First-principles data

Al2Ga2Ca (I4/mmm, #139) by DFT (r2SCAN) => ħω_p 4.52 eV, rms band velocity at the Fermi level 7.11 ×10⁵ m/s, ρ_0 × λ 19.2 ×10⁻¹⁶ Ω m², plasma frequency along the direction where it is lowest 3.06 eV, maximum plasma energy ħω_p 5.10 eV, resistivity–mean free path product along the best axis 15.9 ×10⁻¹⁶ Ω m²
Pt8PdB5 (C2/m, #12) by DFT (r2SCAN) => ħω_p 3.71 eV, rms band velocity at the Fermi level 6.15 ×10⁵ m/s, ρ_0 × λ 23.7 ×10⁻¹⁶ Ω m², plasma frequency along the direction where it is lowest 3.27 eV, maximum plasma energy ħω_p 4.07 eV, resistivity–mean free path product along the best axis 21.3 ×10⁻¹⁶ Ω m²
La3Zn4Ga2 (C2/m) by DFT (r2SCAN) => ħω_p 2.60 eV, rms band velocity at the Fermi level 3.21 ×10⁵ m/s, ρ_0 × λ 26.0 ×10⁻¹⁶ Ω m², plasma frequency along the direction where it is lowest 2.38 eV, maximum plasma energy ħω_p 2.96 eV, resistivity–mean free path product along the best axis 20.7 ×10⁻¹⁶ Ω m²
Pd3IrCa2Sb4 (P-4m2, #115) by DFT (r2SCAN) => ħω_p 3.87 eV, rms band velocity at the Fermi level 4.58 ×10⁵ m/s, ρ_0 × λ 17.5 ×10⁻¹⁶ Ω m², plasma frequency along the direction where it is lowest 2.99 eV, maximum plasma energy ħω_p 4.23 eV, resistivity–mean free path product along the best axis 14.6 ×10⁻¹⁶ Ω m²
Ir6Nb7 (R-3m, #166) by DFT (r2SCAN) => ħω_p 2.86 eV, rms band velocity at the Fermi level 2.51 ×10⁵ m/s, ρ_0 × λ 16.1 ×10⁻¹⁶ Ω m², plasma frequency along the direction where it is lowest 2.73 eV, maximum plasma energy ħω_p 2.93 eV, resistivity–mean free path product along the best axis 15.3 ×10⁻¹⁶ Ω m²
Ir2Rh3Y2B4 (Fmmm, #69) by DFT (r2SCAN) => ħω_p 2.98 eV, rms band velocity at the Fermi level 3.98 ×10⁵ m/s, ρ_0 × λ 23.5 ×10⁻¹⁶ Ω m², plasma frequency along the direction where it is lowest 2.33 eV, maximum plasma energy ħω_p 3.68 eV, resistivity–mean free path product along the best axis 16.2 ×10⁻¹⁶ Ω m²
MnMoHf (Imma, #74) by DFT (r2SCAN) => ħω_p 3.15 eV, rms band velocity at the Fermi level 3.22 ×10⁵ m/s, ρ_0 × λ 16.8 ×10⁻¹⁶ Ω m², plasma frequency along the direction where it is lowest 2.17 eV, maximum plasma energy ħω_p 3.68 eV, resistivity–mean free path product along the best axis 12.5 ×10⁻¹⁶ Ω m²
CuAs (P63/mmc, #194) by DFT (r2SCAN) => ħω_p 7.57 eV, rms band velocity at the Fermi level 8.89 ×10⁵ m/s, ρ_0 × λ 8.03 ×10⁻¹⁶ Ω m², plasma frequency along the direction where it is lowest 7.38 eV, maximum plasma energy ħω_p 7.95 eV, resistivity–mean free path product along the best axis 7.24 ×10⁻¹⁶ Ω m²
Y6CSe2S3 (C2/m, #12) by DFT (r2SCAN) => ħω_p 2.86 eV, rms band velocity at the Fermi level 5.41 ×10⁵ m/s, ρ_0 × λ 34.8 ×10⁻¹⁶ Ω m², plasma frequency along the direction where it is lowest 1.85 eV, maximum plasma energy ħω_p 3.51 eV, resistivity–mean free path product along the best axis 24.1 ×10⁻¹⁶ Ω m²
Pt6NbLi (P4/mmm, #123) by DFT (r2SCAN) => ħω_p 4.33 eV, rms band velocity at the Fermi level 4.01 ×10⁵ m/s, ρ_0 × λ 11.6 ×10⁻¹⁶ Ω m², plasma frequency along the direction where it is lowest 3.71 eV, maximum plasma energy ħω_p 4.61 eV, resistivity–mean free path product along the best axis 10.6 ×10⁻¹⁶ Ω m²
Al5FeLa (P4/mmm, #123) by DFT (r2SCAN) => ħω_p 2.65 eV, rms band velocity at the Fermi level 4.35 ×10⁵ m/s, ρ_0 × λ 32.5 ×10⁻¹⁶ Ω m², plasma frequency along the direction where it is lowest 2.59 eV, maximum plasma energy ħω_p 2.77 eV, resistivity–mean free path product along the best axis 28.9 ×10⁻¹⁶ Ω m²
AuYSi (Pmmm, #47) by DFT (r2SCAN) => ħω_p 4.32 eV, rms band velocity at the Fermi level 6.29 ×10⁵ m/s, ρ_0 × λ 17.6 ×10⁻¹⁶ Ω m², plasma frequency along the direction where it is lowest 3.60 eV, maximum plasma energy ħω_p 5.33 eV, resistivity–mean free path product along the best axis 10.5 ×10⁻¹⁶ Ω m²
Ga8Zn6Mg (R-3, #148) by DFT (r2SCAN) => ħω_p 6.47 eV, rms band velocity at the Fermi level 9.45 ×10⁵ m/s, ρ_0 × λ 11.8 ×10⁻¹⁶ Ω m², plasma frequency along the direction where it is lowest 6.14 eV, maximum plasma energy ħω_p 7.08 eV, resistivity–mean free path product along the best axis 10.1 ×10⁻¹⁶ Ω m²
PdCa2Ge (P21/m, #11) by DFT (r2SCAN) => ħω_p 2.10 eV, rms band velocity at the Fermi level 4.15 ×10⁵ m/s, ρ_0 × λ 50.3 ×10⁻¹⁶ Ω m², plasma frequency along the direction where it is lowest 0.95 eV, maximum plasma energy ħω_p 3.26 eV, resistivity–mean free path product along the best axis 22.4 ×10⁻¹⁶ Ω m²
YNiCuIn (F-43m) by DFT (r2SCAN) => ħω_p 4.83 eV, rms band velocity at the Fermi level 4.95 ×10⁵ m/s, ρ_0 × λ 10.9 ×10⁻¹⁶ Ω m²
Ag3AuF12 (P-1) by DFT (r2SCAN) => ħω_p 0.41 eV, rms band velocity at the Fermi level 1.19 ×10⁵ m/s, ρ_0 × λ 414 ×10⁻¹⁶ Ω m², plasma frequency along the direction where it is lowest 0.29 eV, maximum plasma energy ħω_p 0.55 eV, resistivity–mean free path product along the best axis 280 ×10⁻¹⁶ Ω m²
V2Ni6Ru (C2/m) by DFT (r2SCAN) => ħω_p 3.00 eV, rms band velocity at the Fermi level 2.03 ×10⁵ m/s, ρ_0 × λ 12.6 ×10⁻¹⁶ Ω m², plasma frequency along the direction where it is lowest 2.82 eV, maximum plasma energy ħω_p 3.20 eV, resistivity–mean free path product along the best axis 11.9 ×10⁻¹⁶ Ω m²